[LDA] CsNa2Bi (Pmmn, #59), -1.5% uniaxial strain along [010]: electronic DOS in a window of about ±0.2 eV centered on the Fermi energy = 0.173 states/eV per atom
[OFR2] Sc4O (Pm-3m, #221): electronic DOS in a window of about ±0.2 eV centered on the Fermi energy = 1.790 states/eV per atom
[WC] Zr5Cu2Al (I4/mmm, #139): electronic DOS in a window of about ±0.2 eV centered on the Fermi energy = 0.804 states/eV per atom
[LDA] Mg2NiAl (P63/mmc, #194), +1.5% uniaxial strain along [1-100]: electronic DOS in a window of about ±0.2 eV centered on the Fermi energy = 0.353 states/eV per atom